With r²SCAN, we obtain for the (4 0 1) face of MoSb$_2$S (C2/m) (SbS termination above Mo) a surface energy per unit area of 0.42 J/m².
With HSE06, we obtain for AuTiF6 (P-1) a calculated bandgap energy of 3.03 eV.
Calculations on YBiZrO$_5$ (R3m) with HSE06 with spin-orbit coupling yield a HSE06 lowest direct band gap minus fundamental band gap, both including spin–orbit coupling of 0.02 eV, a valence-band-edge valley splitting calculated with HSE06 of 20 meV and a Rashba-like share of the spin pattern at the bottom of the conduction band (HSE06 hybrid functional) of 100 %.
With r²SCAN, we obtain for Sm$_2$Zr$_2$O$_5$SeS (P4/nmm) (remark: 4f moments left out) a net spin moment of 0.00 μB per atom.